Simulation summary

MgNi2Pt9 (P4/mmm) / DFT-r2SCAN / absolute local spin moment on Ni including SOC 0.99 μ_B
LiAgSe (P4/mmm, No. 123) / r2SCAN+D4 / enthalpy of formation -0.7 eV/atom
Sc2ZnGeO6 (R3) / DFT-HSE06 / enthalpy of formation -2.7 eV/atom
Tl2CmP2S7 (C2/m, No. 12) / r2SCAN+rVV10 / average Bader volume per Tl atom 31.6 Å3 / Bader basin volume averaged over Cm sites 19.5 Å3 / average Bader volume per P atom 9.9 Å3 / average Bader volume per S atom 28.0 Å3
GaAl4N2P3 (I-4m2, No. 119), +0.5% [001] uniaxial strain / DFT-PBEsol / total energy per atom referenced to zero strain 0.077 meV/atom / axial stress under uniaxial loading (tensile positive) 0.326 GPa
Mg2CrWO6 (P2_1/c, No. 14) / r2SCAN+U / elastic modulus c46 2.6 GPa
LaYIr2Ga2 (P-3m1) / DFT-r2SCAN / nearest-neighbour bond length d(Ir–Ga) 2.51 Å / nearest-neighbour bond length d(Y–Ga) 3.05 Å / nearest-neighbour bond length d(La–Ir) 3.26 Å
Ge11S2 (Cmcm, No. 63) / r2SCAN, harmonic / lowest Γ-point optical phonon frequency (r2SCAN, negative if imaginary) -11 cm⁻¹ / ω_max(Γ) (r2SCAN, no LO-TO splitting) 409 cm⁻¹ / softest cell-doubling zone-boundary phonon in r2SCAN (imaginary frequencies given as negative) -14 cm⁻¹ / largest-magnitude imaginary frequency in the r2SCAN phonon spectrum (shown as negative, 0 if none) -14 cm⁻¹ / max. phonon freq. (r2SCAN) 410 cm⁻¹
BiNpBr6 (C2/m, No. 12) / r2SCAN+rVV10 / average Bader charge of Bi 1.54 e / average Bader charge of Np 1.97 e / average Bader charge of Br -0.58 e
Fe3PdP2 (Pmc2_1, No. 26) / DFT-r2SCAN / ρλ along the worst axis 69.4 ×10⁻¹⁶ Ω m²
NbVPd (P-1, No. 2) / DFT-r2SCAN / elastic modulus c11 296 GPa / elastic modulus c12 136 GPa / elastic modulus c13 143 GPa / elastic modulus c22 275 GPa / elastic modulus c23 159 GPa / elastic modulus c33 308 GPa
Bi3MnS6 (P2_1/m, No. 11) / DFT-r2SCAN / energy above the hull (EAH) 62 meV/atom / E_coh 3.27 eV/atom / density 5.87 g/cm^3 / formation energy with SOC -0.397 eV/atom
tetragonal CuAlSe2(101)/rhombohedral GeTe(11-20) interface / r2SCAN+rVV10 / interfacial work of separation 0.508 J/m2 / smallest cross-interface atomic separation 2.44 Å / interface dipole Δ 0.114 eV
CaThGa3 (Cmcm) / DFT-r2SCAN / abs(C_Q) for Th 641 MHz / highest NQR transition frequency for Th 178 MHz
In0.0625Al0.25Ga0.6875As/GaAs interface on a (001) GaAs substrate / HSE06+SOC / ΔE_c (GaAs relative to In0.0625Al0.25Ga0.6875As) -0.135 eV / ΔE_v (In0.0625Al0.25Ga0.6875As relative to GaAs) -0.109 eV / calculated E_g(In0.0625Al0.25Ga0.6875As) 1.55 eV / calculated E_g(GaAs) 1.30 eV
C22H32Na2O16 (P-1, No. 2) / r2SCAN+rVV10 / average Bader charge of Na 0.89 e / average Bader charge of H 0.42 e / average Bader charge of C 0.22 e / average Bader charge of O -1.26 e
Cs3NaPu2I9 (C2/m) / r2SCAN+U / density of states at the Fermi level 0.56 per eV per atom
ZnIn2CrO6 (P1, No. 1) / r2SCAN+U / electric field gradient V_zz at Zn 4.87 ×10²¹ V/m² / Zn quadrupolar asymmetry parameter η_Q 0.22 / abs(C_Q) for Zn 14.4 MHz / highest NQR transition frequency for Zn 4.27 MHz / electric field gradient V_zz at Cr -7.41 ×10²¹ V/m² / Cr quadrupolar asymmetry parameter η_Q 0.52
La4Sb3Te (P2/c, No. 13) / r2SCAN+rVV10 / average Bader volume per La atom 24.5 Å3 / average Bader volume per Sb atom 44.8 Å3 / average Bader volume per Te atom 43.9 Å3
Sr2RhAs (P2_1/m, No. 11) / r2SCAN+rVV10 / density of states at the Fermi level 0.10 per eV per atom
L12 TiPd3 / AM05 (remark: doubtful: the average over energy may be far from the value at the Fermi level itself, and can even change the other way) / mean density of states in a window of roughly ±0.2 eV centred on E_F 0.579 states/eV per atom / mean magnitude of the group velocity on the Fermi surface 2.039 10⁵ m/s
Sc2O2S (P6_3/mmc, No. 194), oxygen monovacancy / DD-RSH-CAM (remark: further charges may be stable) / (2+/+) defect level above the top of the valence band 1.96 eV / (2+/+) defect level below the bottom of the conduction band 1.84 eV / (+/0) defect level above the top of the valence band 2.49 eV / donor ionization energy (+/0) 1.31 eV
Dy5Ni2Sb (I4/mcm, No. 140) / DFT-r2SCAN / Fermi-level DOS projected onto Dy 5d orbitals (per eV per Dy atom) 0.84 / Fermi-level DOS projected onto Ni 3d orbitals (per eV per Ni atom) 0.35 / Fermi-level DOS projected onto Sb 5s orbitals (per eV per Sb atom) 0.025 / Fermi-level DOS projected onto Sb 5p orbitals (per eV per Sb atom) 0.13
Cu2Mn3O8 (C2/m, No. 12), absolute temperature 600 K / r2SCAN+U / lattice thermal conductivity 6.6 W/mK / isotopically pure lattice thermal conductivity 6.7 W/mK / lattice thermal conductivity of a polycrystal with 100 nm grains 4.9 W/mK / lattice heat diffusivity 1.8 mm²/s / volumetric heat capacity at constant volume 3.76 MJ/(m³ K) / anharmonic phonon line width in % of frequency (heat-capacity-weighted average) 2.5
cubic LiTl(111)/tetragonal WSi2(101) interface / r2SCAN+rVV10 / interfacial work of separation 1.86 J/m2 / smallest cross-interface atomic separation 2.51 Å / Φ(LiTl) − Φ(WSi2) -2.01 eV
Sb(0001) contact to single-layer WS2 / r2SCAN+rVV10 / work per unit area to rigidly separate the interface 0.254 J/m2 / monolayer–substrate separation 3.45 Å / contact work function 4.21 eV / vacuum level change (sheet-covered minus bare surface) -0.00230 eV
LiZrPt (Cmcm) / DFT-r2SCAN / ε_2 at 3 eV excluding the intraband (Drude) term 8.0 / ε_2 at 5 eV excluding the intraband (Drude) term 11
SrSeO4 (P2_1/c, No. 14) / DFT-r2SCAN / K_0 61 GPa
C2F4 (P2_1/c, No. 14) / r2SCAN+rVV10 / electron band mass 1.60 m_e
I4/mmm Pt2Si(112) on F-43m CdTe(110) / r2SCAN+rVV10 with HSE06 band edges (remark: this method failed a lab check: a barrier's change between two metals on one substrate) / electron Schottky barrier 0.28 eV / hole Schottky barrier 1.02 eV
Sc2Fe3Ge (P63/mmc) / DFT-r2SCAN / Ge 4p orbital occupancy per atom 3.5 / germanium 4p band centre (filled states only, Fermi level at zero) -3.46 eV
InTiSn2Cl8 (P-1, No. 2) / r2SCAN+U+rVV10 / μ_Ti 0.83 μ_B